DFT results

r2SCAN run on Mg4NF5 (space group C2/m, monoclinic) finished: average Bader charge of Mg = 1.76 e, average Bader charge of N = -2.41 e, average Bader charge of F = -0.92 e
r2SCAN run on BaEuAg2S2F2 (space group P4mm, tetragonal) finished: average Bader charge of Ag = 0.29 e, average Bader charge of Ba = 1.58 e, average Bader charge of Eu = 1.66 e, average Bader charge of S = -1.06 e, average Bader charge of F = -0.85 e
r2SCAN run on Hf2CN (space group P4/mmm) finished: average Bader charge of Hf = 2.07 e, average Bader charge of C = -2.19 e, average Bader charge of N = -1.96 e
r2SCAN run on Sc6PdP2S3 (space group C2/m, monoclinic) finished: average Bader charge of Sc = 1.66 e, average Bader charge of Pd = -1.63 e, average Bader charge of P = -1.87 e, average Bader charge of S = -1.53 e
r2SCAN run on CaCo2Ga5 (space group Immm) finished: average Bader charge of Ca = 1.40 e, average Bader charge of Co = -0.67 e, average Bader charge of Ga = -0.01 e
r2SCAN run on EuNb2O6 (space group Pnma) finished: average Bader charge of Eu = 1.83 e, average Bader charge of Nb = 2.82 e, average Bader charge of O = -1.25 e
r²SCAN+rVV10 run on Sn2SiF8 (space group C2/m) finished: average Bader charge of Sn = 1.67 e, average Bader charge of Si = 3.42 e, average Bader charge of F = -0.84 e
r2SCAN run on Sr4NF5 (space group Immm, orthorhombic) finished: average Bader charge of Sr = 1.59 e, average Bader charge of N = -2.00 e, average Bader charge of F = -0.87 e